When Ir(001) in contact with HfO2(210) (polar orthorhombic hafnia structure) is calculated with r2SCAN+rVV10, the metal–substrate distance is 2.08 angstrom.